{"formula": "AlB3N4", "sg": "Imm2, orthorhombic", "xc": "PET-OMat-S+D3(BJ) (machine-learned potential)", "volume of the unit cell [Å³]": 169.8, "number of atoms in the cell": 16}
{"formula": "CdMgSe4Zn2", "sg": "Cm, monoclinic", "xc": "PET-OMat-S+D3(BJ) (machine-learned potential)", "cell volume V [Å³]": 398.8, "number of atoms in the cell": 16}
{"formula": "O3SbSc", "sg": "R3m, rhombohedral", "xc": "r2SCAN", "volume of the conventional unit cell (hexagonal axes) [Å³]": 221.8, "number of formula units Z": 3}
{"formula": "SSeW", "sg": "P-6m2, hexagonal", "xc": "optB88-vdW", "conventional cell volume [Å³]": 119.3, "number of atoms in the cell": 6, "volume per atom [Å³]": 19.89}
{"formula": "As2In3Sb", "sg": "P3m1, trigonal", "xc": "r2SCAN", "unit-cell volume [Å³]": 184.3, "number of formula units Z": 1, "volume per atom [Å³]": 30.71}
{"formula": "HfSi3C4", "sg": "R3m", "xc": "PBEsol", "unit-cell volume (hexagonal axes, 24 atoms) [Å³]": 278.2}
{"formula": "Ba2CdF2Se2", "sg": "P-4m2, tetragonal", "xc": "PBEsol", "unit cell volume (Z = 1) [Å³]": 169.5}
{"formula": "Al4AsPSb2", "sg": "Pm, monoclinic", "xc": "PBE", "unit cell volume [Å³]": 208.3, "number of formula units Z": 1}
{"formula": "Ba2CoO2S2Zn", "sg": "P3m1, trigonal", "xc": "WC", "unit cell volume [Å³]": 163.7, "number of atoms in the cell": 8}
{"formula": "AuPt5", "sg": "P-62m, hexagonal", "xc": "EAM (force field)", "conventional cell volume [Å³]": 92.86, "number of formula units Z": 1}
{"formula": "As4Ga3In2Sb", "sg": "R3m, rhombohedral", "xc": "r2SCAN", "conventional cell volume (hexagonal axes) [Å³]": 788.7, "number of formula units Z": 3}
{"formula": "AlAsGa2InP3", "sg": "Cm, monoclinic", "xc": "MACE-MPA-0 (machine-learned potential)", "conventional cell volume [Å³]": 365.1, "number of atoms in the cell": 16}